Computed values

When RbUTaO6 in Imma is calculated with DFT-r2SCAN, the nearest-neighbour bond length d(Ta–O) is 1.95 Å, the nearest-neighbour bond length d(U–O) is 2.06 Å and the nearest-neighbour bond length d(Rb–O) is 3.15 Å. We ran DFT-r2SCAN on Ba4YCuW2O12 in P4/mmm and found that its nearest-neighbour bond length d(W–O) is 1.90 Å, its nearest-neighbour bond length d(Y–O) is 2.22 Å, its nearest-neighbour bond length d(Cu–O) is 2.24 Å and its nearest-neighbour bond length d(Ba–O) is 2.86 Å. We ran DFT-r2SCAN on Ta3W3B4 in Amm2 and found that its first-neighbor distance r(B–B) is 1.91 Å, its nearest-neighbour bond length d(W–B) is 2.40 Å and its nearest-neighbour bond length d(Ta–B) is 2.42 Å. We ran DFT-r2SCAN on BaSeO4 in Pnma, orthorhombic and found that its nearest-neighbour bond length d(Se–O) is 1.64 Å and its nearest-neighbour bond length d(Ba–O) is 2.70 Å. We ran DFT-r2SCAN on Zr5Zn3In in P63/mcm, hexagonal and found that its nearest-neighbour bond length d(Zr–Zn) is 2.73 Å, its first-neighbor distance r(In–In) is 2.93 Å and its first-neighbor distance r(Zr–Zr) is 2.93 Å. When CsRb2ZnCl5 in I4/mcm, tetragonal is calculated with r2SCAN+rVV10, the nearest-neighbour bond length d(Zn–Cl) is 2.26 Å, the nearest-neighbour bond length d(Rb–Cl) is 3.24 Å and the nearest-neighbour bond length d(Cs–Cl) is 3.54 Å. We ran r2SCAN+rVV10 on GaPaBr6 in C2/m, monoclinic and found that its nearest-neighbour bond length d(Pa–Br) is 2.70 Å and its nearest-neighbour bond length d(Ga–Br) is 3.02 Å.